Compound; Space group; Theory; Result
ReNiP; #62; PET-OMat-S (machine-learned potential); "conventional cell volume 145.3 Å³; number of formula units Z 4"
La2O2Br; Cmcm; r2SCAN+rVV10; "unit cell volume 468.8 Å³; number of atoms in the cell 20; volume per atom 23.44 Å³"
Mg2Bi2O7; #12; SCAN+rVV10; "cell volume V 319.8 Å³; number of formula units Z 2"
CdIn2SiP4; #121; r2SCAN; "unit cell volume 375.4 Å³; number of formula units Z 2; volume per atom 23.46 Å³"